[r2SCAN] HfBe5 in P6/mmm: maximum phonon frequency = 750 cm^-1, mean vibrational frequency = 452 cm^-1, Debye characteristic temperature from the first moment of the phonon spectrum = 868 K, widest gap in the phonon density of states = 92 cm^-1, energy of zero-point lattice vibrations = 84.1 meV atom⁻¹, c_v at 298 K = 0.448 J g⁻¹ K⁻¹